Calculated properties

Compound & Symmetry & Case & Theory & Remark & Result \\
\hline
CaNb$_2$O$_4$ & Pbcm & S incorporated on the O sublattice, Wyckoff position 4d (0.49, 0.64, 0.25) & r2SCAN with HSE06 band edges & further charges may be stable & number of unpaired electrons per defect of charge 0 0.00; number of unpaired electrons per defect of charge -1 1 \\
CdGeP$_2$ chalcopyrite & - & P antisite on the Cd site & r2SCAN with HSE06 band edges & - & number of unpaired electrons per defect of charge +2 1; number of unpaired electrons per defect of charge +1 0.00; number of unpaired electrons per defect of charge 0 1; number of unpaired electrons per defect of charge -1 0.00 \\
ZnAu2F8 & P21/c & S on F's site, site 4e at 0.44 0.7 0.28 & r2SCAN with HSE06 band edges & - & number of unpaired electrons per defect of charge +2 1; number of unpaired electrons per defect of charge +1 2; number of unpaired electrons per defect of charge 0 1; number of unpaired electrons per defect of charge -1 0.00 \\
tetragonal SiS2 & I-42d & Si vacancy & r2SCAN with HSE06 band edges & further charges may be stable & number of unpaired electrons per defect of charge +2 0.00; number of unpaired electrons per defect of charge 0 0.00; number of unpaired electrons per defect of charge -1 1; number of unpaired electrons per defect of charge -2 0.00; number of unpaired electrons per defect of charge -3 1; number of unpaired electrons per defect of charge -4 0.00 \\
K$_3$PaSn$_2$S$_6$ & C2/m & S vacancy defect, 4i site at (0.26, 0, 0.71) & r2SCAN+rVV10 with HSE06 band edges & further charges may be stable & number of unpaired electrons per defect of charge +2 0.00; number of unpaired electrons per defect of charge +1 1 \\
Mg$_3$Nb$_2$O$_8$ & Cmce & Nb self-interstitial & r2SCAN with HSE06 band edges & - & number of unpaired electrons per defect of charge -1 0.00; number of unpaired electrons per defect of charge -2 1; number of unpaired electrons per defect of charge -3 0.00 \\
rhombohedral GeTe & - & Cr incorporated on the Ge sublattice & r2SCAN+rVV10 with HSE06 band edges & - & number of unpaired electrons per defect of charge +1 3; number of unpaired electrons per defect of charge 0 4; number of unpaired electrons per defect of charge -1 5 \\
NaP & P212121 & S on P's site, site 4a at 0.15 0.18 0.12 & r2SCAN with HSE06 band edges & - & number of unpaired electrons per defect of charge +1 0.00; number of unpaired electrons per defect of charge 0 1; number of unpaired electrons per defect of charge -1 0.00 \\
KZn₂(BO₃)Cl₂ & R32 & substitutional aluminum impurity at the zinc site & r2SCAN with HSE06 band edges & further charges may be stable & number of unpaired electrons per defect of charge +1 0.00; number of unpaired electrons per defect of charge 0 1 \\
PbSb2O6-type CaSb$_2$O$_6$ & P$\bar{3}$1m & La incorporated on the Ca sublattice & r2SCAN with HSE06 band edges & further charges may be stable & number of unpaired electrons per defect of charge +1 0.00; number of unpaired electrons per defect of charge 0 1 \\
SrBiO$_2$Br & Cmcm & Br antisite on the O site & r2SCAN with HSE06 band edges & further charges may be stable & number of unpaired electrons per defect of charge +1 0.00; number of unpaired electrons per defect of charge 0 1; number of unpaired electrons per defect of charge -1 0.00 \\
LiHo$_3$Ge$_2$O$_8$F$_2$ & C2/c & Li vacancy defect & r2SCAN with HSE06 band edges & further charges may be stable & number of unpaired electrons per defect of charge 0 1; number of unpaired electrons per defect of charge -1 0.00 \\
rhombohedral LaAlO$_3$ & - & Zr incorporated on the La sublattice & r2SCAN with HSE06 band edges & - & number of unpaired electrons per defect of charge +1 0.00; number of unpaired electrons per defect of charge 0 1 \\
BaLaAgSe2S & Cmcm & La vacancy & r2SCAN+rVV10 with HSE06 band edges & further charges may be stable & number of unpaired electrons per defect of charge +3 0.00; number of unpaired electrons per defect of charge +1 0.00; number of unpaired electrons per defect of charge -1 0.00; number of unpaired electrons per defect of charge -2 1; number of unpaired electrons per defect of charge -3 0.00 \\
V$_2$O$_5$ & C2/m & O self-interstitial & r2SCAN+rVV10 with HSE06 band edges & further charges may be stable & number of unpaired electrons per defect of charge +4 0.00; number of unpaired electrons per defect of charge +2 2; number of unpaired electrons per defect of charge 0 0.00; number of unpaired electrons per defect of charge -2 0.00 \\
Al$_2$Te$_5$ & C2/m & F incorporated on the Te sublattice, 4i site at (0.41, 0, 0.12) & r2SCAN+rVV10 with HSE06 band edges & further charges may be stable & number of unpaired electrons per defect of charge +1 0.00; number of unpaired electrons per defect of charge -1 0.00; number of unpaired electrons per defect of charge -2 1; number of unpaired electrons per defect of charge -3 0.00 \\
SnTa$_2$O$_6$ & C2/c & Sn self-interstitial & r2SCAN with HSE06 band edges & further charges may be stable & number of unpaired electrons per defect of charge +4 0.00; number of unpaired electrons per defect of charge +3 1; number of unpaired electrons per defect of charge +2 0.00 \\
Cd$_2$Sn$_2$AsP$_3$ & C2 & As vacancy defect & r2SCAN+rVV10 with HSE06 band edges & further charges may be stable & number of unpaired electrons per defect of charge 0 1; number of unpaired electrons per defect of charge -1 0.00 \\
Ba2Ca(BO3)2 & C2/m & Ba on Ca's site & r2SCAN with HSE06 band edges & - & number of unpaired electrons per defect of charge 0 0.00; number of unpaired electrons per defect of charge -1 1 \\
Mg$_2$SnSiP$_4$ & I$\bar{4}$ & P vacancy defect & r2SCAN with HSE06 band edges & - & number of unpaired electrons per defect of charge +3 0.00; number of unpaired electrons per defect of charge +2 1; number of unpaired electrons per defect of charge +1 0.00; number of unpaired electrons per defect of charge 0 1; number of unpaired electrons per defect of charge -1 0.00 \\
AgBiP$_2$Se$_6$ & R$\bar{3}$ & O incorporated on the Se sublattice, site (0.0, 0.37, 0.63), multiplicity 18, Wyckoff letter f & r2SCAN+rVV10 with HSE06 band edges & - & number of unpaired electrons per defect of charge +1 1; number of unpaired electrons per defect of charge 0 0.00; number of unpaired electrons per defect of charge -2 0.00 \\
Hf$_2$N$_2$S & P$\bar{3}$m1 & Si incorporated on the N sublattice & r2SCAN with HSE06 band edges & further charges may be stable & number of unpaired electrons per defect of charge +3 0.00; number of unpaired electrons per defect of charge +2 1; number of unpaired electrons per defect of charge +1 0.00; number of unpaired electrons per defect of charge 0 1; number of unpaired electrons per defect of charge -1 0.00 \\
PdGeO$_4$ & C2/m & Ge antisite on the Pd site & r2SCAN+rVV10 with HSE06 band edges & - & number of unpaired electrons per defect of charge +1 1; number of unpaired electrons per defect of charge 0 0.00 \\
BaBi$_2$B$_4$O$_{10}$ & P2$_1$/c & O self-interstitial & r2SCAN with HSE06 band edges & - & number of unpaired electrons per defect of charge +2 0.00; number of unpaired electrons per defect of charge +1 1; number of unpaired electrons per defect of charge 0 0.00; number of unpaired electrons per defect of charge -2 0.00 \\
Cu$_2$MgSnS$_4$ & I$\bar{4}$2m & Mg antisite on the Sn site & r2SCAN with HSE06 band edges & further charges may be stable & number of unpaired electrons per defect of charge -1 1; number of unpaired electrons per defect of charge -2 0.00 \\
Sr$_3$MoO$_6$ & P2$_1$/c & O vacancy defect, Wyck. 4e, frac. coords [0.18, 0.05, 0.28] & r2SCAN with HSE06 band edges & further charges may be stable; From another starting structure this defect rearranged the whole cell, so a lower form exists, its energies are upper limits, and its levels may be wrong & number of unpaired electrons per defect of charge +2 0.00; number of unpaired electrons per defect of charge +1 1 \\
NbOF$_3$ & Cmcm & Mo incorporated on the Nb sublattice & r2SCAN+rVV10 with HSE06 band edges & further charges may be stable & number of unpaired electrons per defect of charge +1 0.00; number of unpaired electrons per defect of charge 0 1 \\
Si & - & Sr substitutional & r2SCAN with HSE06 band edges & - & number of unpaired electrons per defect of charge +1 1; number of unpaired electrons per defect of charge 0 0.00; number of unpaired electrons per defect of charge -1 1 \\
CdBeTe2 & I-42d & Be vacancy & r2SCAN+rVV10 with HSE06 band edges & further charges may be stable & number of unpaired electrons per defect of charge +2 0.00; number of unpaired electrons per defect of charge +1 1; number of unpaired electrons per defect of charge -1 1; number of unpaired electrons per defect of charge -2 0.00 \\
La2SiO4Se & Pbcm & Mg on La's site, site 4d at 0.38 0.54 0.25 & r2SCAN with HSE06 band edges & further charges may be stable & number of unpaired electrons per defect of charge +1 0.00; number of unpaired electrons per defect of charge 0 1; number of unpaired electrons per defect of charge -1 0.00 \\
Li$_3$AlF$_6$ & Pna2$_1$ & F self-interstitial & r2SCAN with HSE06 band edges & - & number of unpaired electrons per defect of charge +1 0.00; number of unpaired electrons per defect of charge 0 1; number of unpaired electrons per defect of charge -1 0.00 \\
YSc$_3$O$_6$ & Ia$\bar{3}$ & Y self-interstitial & r2SCAN with HSE06 band edges & - & number of unpaired electrons per defect of charge +3 0.00; number of unpaired electrons per defect of charge +2 1; number of unpaired electrons per defect of charge +1 2; number of unpaired electrons per defect of charge 0 1; number of unpaired electrons per defect of charge -1 0.00 \\